Q: What does PET-OMat-S (machine-learned potential) give for NiWP2 in P6_3/mmc?
A: The unit cell volume is 109.2 Å³ and the number of formula units Z is 2.

Q: What does r2SCAN meta-GGA give for PbTe3 in P4/nmm?
A: The volume of the conventional unit cell is 267.9 Å³ and the number of atoms in the cell is 8.

Task: estimate the DFT (PBEsol) result for Ag6NbVO8 in C2.
Answer: volume of the unit cell 461.2 Å³ and number of atoms in the cell 32

Task: estimate the r2SCAN meta-GGA result for NiHf in P31m.
Answer: volume of the conventional unit cell 282.8 Å³ and number of formula units Z 9

Task: estimate the GFN1-xTB (tight binding) result for Co3NiSi8 in Cmmm.
Answer: cell volume 333.4 Å³, number of atoms in the cell 24 and volume per atom 13.89 Å³

Task: estimate the r2SCAN meta-GGA result for BaSeBr in Immm.
Answer: cell volume V 444.5 Å³ and number of atoms in the cell 12

Q: What does DFT (PBEsol) give for BaSrCd2Zn2N4 in Amm2?
A: The cell volume V is 347.1 Å³ and the number of atoms in the cell is 20.

Task: estimate the DFT (PBEsol) result for TiO2-II.
Answer: volume of the unit cell (Z = 4) 122.6 Å³ and volume per atom 10.22 Å³